DD-RSH-CAM gives F vacancy in AcSF (P4/nmm) a (+1/0) charge transition level above the VBM of 3.11 eV and a (+1/0) charge transition level below the CBM of 0.47 eV.
r2SCAN with HSE06 band edges predicts that the point defect Co_Ti in beta-Al2TiO5 (Cmcm) has a (+2/+1) charge transition level above the VBM of 0.34 eV, a (+2/+1) charge transition level below the CBM of 4.41 eV, a (+1/0) charge transition level above the VBM of 1.03 eV, a (+1/0) charge transition level below the CBM of 3.72 eV, a (0/−1) charge transition level above the VBM of 2.05 eV and a (0/−1) charge transition level below the CBM of 2.70 eV.
HSE06 predicts that Se vacancy in Sr2Zn2O2SeS (P3m1) has a (+2/0) charge transition level above the VBM of 1.61 eV, a (+2/0) charge transition level below the CBM of 1.49 eV, a (0/−1) charge transition level above the VBM of 3.08 eV and a (0/−1) charge transition level below the CBM of 0.01 eV.
r2SCAN with HSE06 band edges gives the point defect Fe_Ca in monoclinic SrCa5O6 (C2/m) (Wyck. 4h, x/a = 0, y/b = 0.17, z/c = 0.5) a (0/−1) charge transition level above the VBM of 4.38 eV and a (0/−1) charge transition level below the CBM of 0.82 eV.
r2SCAN with HSE06 band edges predicts that the point defect S_N in monoclinic Hf3O3N2 (Cm) (2a (0.82, 0, 0.06)) has a (−2/−3) charge transition level above the VBM of 4.54 eV.
r2SCAN with HSE06 band edges predicts that Cl on S's site in Ag4P2S7 (C2/c) (site 8f at 0.0 0.37 0.6) has a (+1/−1) charge transition level above the VBM of 1.53 eV and a (+1/−1) charge transition level below the CBM of 1.37 eV.
r2SCAN with HSE06 band edges predicts that the point defect v_Ba in double perovskite Ba2DySbO6 (remark: further charges may be stable; 4f levels left out) has a (−1/−2) charge transition level above the VBM of 0.81 eV and a (−1/−2) charge transition level below the CBM of 4.83 eV.
HSE06 gives interstitial H in SrSi7N10 (Pc) a (+1/−1) charge transition level above the VBM of 3.12 eV and a (+1/−1) charge transition level below the CBM of 2.20 eV.
HSE06 gives the point defect S_i in trigonal Cd2SeS (P3m1) a (+1/0) charge transition level above the VBM of 0.24 eV and a (+1/0) charge transition level below the CBM of 1.49 eV.
r²SCAN gives the (H_i + Bi_Si) complex in Si (remark: at or just beyond a band edge in HSE06) a (+2/0) charge transition level above the VBM of -0.27 eV.
r2SCAN with HSE06 band edges predicts that the point defect Ga_Na in beta-NaGaO2 (remark: further charges may be stable) has a (+2/+1) charge transition level above the VBM of 3.35 eV, a (+2/+1) charge transition level below the CBM of 1.31 eV, a (+1/0) charge transition level above the VBM of 3.38 eV and a (+1/0) charge transition level below the CBM of 1.27 eV.
r²SCAN predicts that the (H_i + C_Si) complex in α-quartz SiO2 has a (+1/−1) charge transition level above the VBM of 4.06 eV.
DD-RSH-CAM gives the point defect P_i in tetragonal B2AsP (P-4m2) a (0/−1) charge transition level above the VBM of 0.92 eV and a (0/−1) charge transition level below the CBM of 0.87 eV.
HSE06 predicts that Ir on Ti's site in amorphous TiO2 (mean over sites) (remark: this method failed its lab check; a learned potential made the glass) has a (+1/0) charge transition level above the VBM of 2.01 eV, a (+1/0) charge transition level below the CBM of 2.23 eV, a (0/−1) charge transition level above the VBM of 2.37 eV, a (0/−1) charge transition level below the CBM of 1.87 eV, a (−1/−2) charge transition level above the VBM of 3.56 eV and a (−1/−2) charge transition level below the CBM of 0.68 eV.
HSE06 predicts that the point defect La_Sr in orthorhombic SrY2S4 (Cmcm) has a (+1/0) charge transition level above the VBM of 2.22 eV and a (+1/0) charge transition level below the CBM of 0.02 eV.
HSE06 gives the point defect Hf_Si in melt-quenched amorphous Si4N2O5 (site-averaged) (remark: this method failed its lab check in oxides; a learned potential made the glass; HSE06 spreads holes too much in silica) a (0/−1) charge transition level above the VBM of 4.73 eV and a (0/−1) charge transition level below the CBM of 0.73 eV.
r2SCAN+rVV10 with HSE06 band edges gives the point defect C_P in rhombohedral HgIn4P4S (R3m) (3a (0, 0, 0.25)) a (0/−1) charge transition level above the VBM of 0.04 eV and a (0/−1) charge transition level below the CBM of 1.13 eV.
DD-RSH-CAM predicts that the point defect v_Zn in orthorhombic Zn2AlO2N (Cmc2_1) (remark: further charges may be stable) has a (+4/+2) charge transition level above the VBM of 0.66 eV, a (+4/+2) charge transition level below the CBM of 3.75 eV, a (+2/0) charge transition level above the VBM of 1.01 eV, a (+2/0) charge transition level below the CBM of 3.40 eV, a (0/−1) charge transition level above the VBM of 1.57 eV and a (0/−1) charge transition level below the CBM of 2.83 eV.
r2SCAN+rVV10 with HSE06 band edges gives the point defect N_S in monoclinic Ag2CdSnSeS3 (Cm) (2a (0.86, 0, 0.72)) a (0/−1) charge transition level above the VBM of 0.75 eV and a (0/−1) charge transition level below the CBM of 0.38 eV.
DD-RSH-CAM gives Pb on Bi's site in Bi4Se3S3 (Pmc21) (site 2a at 0 0.09 0) a (+1/−1) charge transition level above the VBM of 0.41 eV and a (+1/−1) charge transition level below the CBM of 1.21 eV.
r2SCAN with HSE06 band edges predicts that the point defect Hf_Ba in orthorhombic Ba3HfF10 (Cmcm) (4c (0, 0.11, 0.25)) has a (+2/0) charge transition level above the VBM of 7.30 eV, a (+2/0) charge transition level below the CBM of 1.66 eV, a (0/−1) charge transition level above the VBM of 8.11 eV, a (0/−1) charge transition level below the CBM of 0.84 eV and a (−1/−2) charge transition level above the VBM of 8.60 eV.
HSE06 predicts that F on O's site in ErBi2O4Cl (P4/mmm) (remark: 4f levels left out) has a (+1/0) charge transition level above the VBM of 2.45 eV and a (+1/0) charge transition level below the CBM of 0.00 eV.
r2SCAN+rVV10 with HSE06 band edges predicts that the point defect v_Te in orthorhombic ScInTe3 (Cmc2_1) (4a (0, 0.06, 0.75)) (remark: further charges may be stable) has a (+2/0) charge transition level above the VBM of 0.04 eV and a (+2/0) charge transition level below the CBM of 1.12 eV.
r2SCAN with HSE06 band edges gives the point defect F_O in cubic Sr6TiO8 (Fm-3m) (24e Wyckoff site, (x, y, z) = (0.2, 0, 0)) (remark: further charges may be stable; Its formation energy is below zero at every Fermi level, so either the crystal takes up this defect in bulk, or a competing phase that would limit it isn't listed) a (+1/0) charge transition level above the VBM of 3.70 eV and a (+1/0) charge transition level below the CBM of 1.04 eV.